{"compound": "UNaI4", "space_group": "C2/m", "method": "r2SCAN+rVV10", "net magnetisation M of the isolated layer [μB per formula unit]": 3, "bulk interlayer spacing [Å]": 7.02, "min. interlayer contact length [Å]": 4.24}